Simulation summary

Q: What does HSE06 + SOC give for LiSbS2 [C2/c]?
A: The undoped Seebeck coefficient α at 600 K (scattering rate ∝ DOS) is 652 μV K⁻¹ and the undoped Seebeck coefficient α at 900 K (scattering rate ∝ DOS) is 422 μV K⁻¹.

Task: estimate the r2SCAN + SOC result for Ba2PdH4 [Pnma].
Answer: undoped Seebeck coefficient α at 900 K (scattering rate ∝ DOS) -582 μV K⁻¹

Task: estimate the HSE06 + SOC result for trigonal LaCuZnP2 [P3m1].
Answer: undoped Seebeck coefficient α at 300 K (scattering rate ∝ DOS) 230 μV K⁻¹, undoped Seebeck coefficient α at 600 K (scattering rate ∝ DOS) 64 μV K⁻¹ and undoped Seebeck coefficient α at 900 K (scattering rate ∝ DOS) 26 μV K⁻¹

Q: What does HSE06 + SOC give for Ba2HfSe4 [I4/mmm]?
A: The undoped Seebeck coefficient α at 600 K (scattering rate ∝ DOS) is -963 μV K⁻¹ and the undoped Seebeck coefficient α at 900 K (scattering rate ∝ DOS) is -663 μV K⁻¹.

Task: estimate the HSE06 + SOC result for trigonal MgAl2Si2 [P-3m1].
Answer: undoped Seebeck coefficient α at 300 K (scattering rate ∝ DOS) -20 μV K⁻¹, undoped Seebeck coefficient α at 600 K (scattering rate ∝ DOS) -27 μV K⁻¹ and undoped Seebeck coefficient α at 900 K (scattering rate ∝ DOS) -32 μV K⁻¹